DFT results

We ran SCAN+rVV10 on Sb2BiPTe2Se4 (No. 8) and found that its unit cell volume is 576.7 Å³ and its number of atoms in the cell is 20.
We ran MACE-MPA-0 (machine-learned potential) on Pd2InGa (No. 123) and found that its unit cell volume (4 atoms) is 65.80 Å³.
We ran PBEsol on ZnCdN12 (No. 1) and found that its unit cell volume is 213.3 Å³ and its number of atoms in the cell is 14.
When LiCaGdS3 (C2/m) is calculated with r²SCAN, the unit cell volume is 517.9 Å³, the number of atoms in the cell is 24 and the volume per atom is 21.58 Å³.
When NaTlSe2 (No. 119) is calculated with PBEsol, the unit cell volume (8 atoms) is 199.7 Å³ and the volume per atom is 24.96 Å³.
When ErSeI (No. 59) is calculated with rVV10 (remark: not the ground state), the unit cell volume (6 atoms) is 207.6 Å³.
When TiTaAl2 (No. 65) is calculated with PBEsol, the unit cell volume is 128.4 Å³ and the number of atoms in the cell is 8.
We ran r²SCAN on Li4Al3Ge3O12I (P-43n) and found that its unit cell volume (46 atoms) is 664.2 Å³.
When GaAlO3 (No. 31) is calculated with PBEsol, the unit cell volume is 141.9 Å³ and the number of atoms in the cell is 10.
We ran PBEsol on KBSiS4 (No. 82) and found that its unit cell volume (Z = 2) is 308.1 Å³ and its volume per atom is 22.01 Å³.
When Ti8PdAuZn2 (I4/mmm) is calculated with r²SCAN, the unit cell volume is 390.2 Å³ and the number of atoms in the cell is 24.
We ran r2SCANh on HfAuGa (No. 216) and found that its unit cell volume is 240.2 Å³, its number of atoms in the cell is 12 and its volume per atom is 20.02 Å³.
When Ta3MoCo3Al (No. 187) is calculated with EAM (force field) (remark: doubtful: it relaxed to a cell whose proportions differ from the given one's by over 8%), the unit cell volume is 118.1 Å³ and the number of formula units Z is 1.
We ran r²SCAN on β-TaNO (No. 14) and found that its unit cell volume (12 atoms) is 128.0 Å³.
We ran PET-OMat-S (machine-learned potential) on Sr2PtH4 (I4/mmm) and found that its unit cell volume is 208.6 Å³ and its number of formula units Z is 2.
We ran r2SCAN+rVV10 on Mn2YBiO6 (No. 146) and found that its unit cell volume (hexagonal axes) is 349.2 Å³ and its number of formula units Z is 3.